In2ZrI6 in R-3
functional: r²SCAN+rVV10 shifted to the HSE06 gap
calculated onset–gap separation (E$_{onset}$ − E$_{gap}$): 0.09 eV
direct optical absorption onset E$_{onset}$ at 10 μm⁻¹: 2.10 eV
ideal solar cell efficiency for a 0.5 μm thick absorber with direct absorption only: 20.5 %

Na$_{3}$Pb$_{2}$NpS$_{6}$ in C2/m
functional: r²SCAN shifted to the HSE06 gap
calculated onset–gap separation (E$_{onset}$ − E$_{gap}$): 0.04 eV
direct optical absorption onset E$_{onset}$ at 10 μm⁻¹: 2.25 eV
coefficient of direct absorption for 589 nm light: 7.4 per μm
ideal solar cell efficiency for a 0.5 μm thick absorber with direct absorption only: 32.2 %